Q: What does r2SCAN + SOC give for holes in AlB2-type MgB2 (P6/mmm) (remark: The undoped crystal's own electrons and holes change the coefficient by 10 μV/K or more up to 10²¹ per cm³ at 300 K, up to 10²¹ at 600 K and up to 10²¹ at 900 K, and the second set's often at heavier doping and lower temperature too. Those values hang on the overlap, and on giving electrons and holes the same relaxation time. r2SCAN can close a real gap. HSE06 gives these bands no gap)?
A: The highest power factor normalised by the relaxation time at 300 K is 0.77 ×10¹⁰ W/(m K² s), the highest power factor normalised by the relaxation time at 600 K is 2.9 ×10¹⁰ W/(m K² s) and the highest power factor normalised by the relaxation time at 900 K is 6.4 ×10¹⁰ W/(m K² s).

Task: estimate the HSE06 + SOC result for hole carriers in Bi2LuO4I (P4/mmm).
Answer: highest power factor normalised by the relaxation time at 300 K 18 ×10¹⁰ W/(m K² s), highest power factor normalised by the relaxation time at 600 K 34 ×10¹⁰ W/(m K² s) and highest power factor normalised by the relaxation time at 900 K 50 ×10¹⁰ W/(m K² s)

Q: What does HSE06 + SOC give for holes in MoO3 (Pc)?
A: The highest power factor normalised by the relaxation time at 300 K is 15 ×10¹⁰ W/(m K² s), the highest power factor normalised by the relaxation time at 600 K is 41 ×10¹⁰ W/(m K² s) and the highest power factor normalised by the relaxation time at 900 K is 52 ×10¹⁰ W/(m K² s).

Task: estimate the r2SCAN + SOC result for n-type conduction in LiUO2(AsO4)·4H2O (P4/n) (remark: The electrons are so heavy that they may hop rather than move in bands, which the calculation assumes).
Answer: highest power factor normalised by the relaxation time at 300 K 0.20 ×10¹⁰ W/(m K² s), highest power factor normalised by the relaxation time at 600 K 0.36 ×10¹⁰ W/(m K² s) and highest power factor normalised by the relaxation time at 900 K 0.42 ×10¹⁰ W/(m K² s)

Q: What does r2SCAN + SOC give for hole carriers in BeHg3S4 (I-42m) (remark: The undoped crystal's own electrons and holes change the coefficient by 10 μV/K or more up to 10¹⁸ per cm³ at 900 K, and the second set's often at heavier doping and lower temperature too. Those values hang on the gap, and on giving electrons and holes the same relaxation time. r2SCAN usually makes a gap too narrow. HSE06 gives these bands a gap of 1.38 eV)?
A: The (PF/τ)_max (300 K, abs(S) ≥ 100 μV/K) is 17 ×10¹⁰ W/(m K² s).

Task: estimate the HSE06 + SOC result for holes in CaO2 (Immm).
Answer: highest power factor normalised by the relaxation time at 300 K 12 ×10¹⁰ W/(m K² s), highest power factor normalised by the relaxation time at 600 K 40 ×10¹⁰ W/(m K² s) and highest power factor normalised by the relaxation time at 900 K 65 ×10¹⁰ W/(m K² s)

Task: estimate the r2SCAN + SOC result for hole carriers in ordered Mg0.8Hg0.2S (R3m).
Answer: highest power factor normalised by the relaxation time at 300 K 6.7 ×10¹⁰ W/(m K² s), highest power factor normalised by the relaxation time at 600 K 13 ×10¹⁰ W/(m K² s) and highest power factor normalised by the relaxation time at 900 K 19 ×10¹⁰ W/(m K² s)

Task: estimate the HSE06 + SOC result for electrons in CuMg2AlSe4 (I-42m).
Answer: highest power factor normalised by the relaxation time at 300 K 1.7 ×10¹⁰ W/(m K² s), highest power factor normalised by the relaxation time at 600 K 4.8 ×10¹⁰ W/(m K² s) and highest power factor normalised by the relaxation time at 900 K 9.6 ×10¹⁰ W/(m K² s)